Within vdW-DF3-opt2, SSeW (Pnnm, #58) is found to have an interlayer slip barrier per unit area of 3.49 meV/Å^2.

Within r2SCAN with HSE06's shift, amorphous B55C45 at 2.778 g/cm³ (remark: a learned potential made the glass; this method failed a lab check: refractive index) is found to have a refractive index at 633 nm of 3.445.

An O monovacancy in As<sub>2</sub>Ba<sub>3</sub>O<sub>16</sub>P<sub>4</sub> (C2/c, #15) (8f position, fractional coordinates 0.18, 0.16, 0.46, synthesis conditions most favouring the defect) was studied in r2SCAN with HSE06 band edges (remark: further charges may be stable), where its formation energy E<sub>f</sub> of the defect with charge +2 for a Fermi level at the top of the valence band equals -3.14 eV, its formation energy E<sub>f</sub> of the defect with charge +1 for a Fermi level at the top of the valence band equals -0.39 eV and its formation energy E<sub>f</sub> of the defect with charge 0 for a Fermi level at the top of the valence band equals 2.35 eV.

Within PBEsol+SOC, UAl3 (Pm-3m) (remark: not the ground state) is found to have a near-Fermi-level density of states (DOS, window half-width ≈ 0.2 eV) of 1.612 states/eV per atom, a highest spin moment of any atom of 1.465 μB and a largest single-atom μ<sub>orb</sub> (magnitude) of 1.544 μB.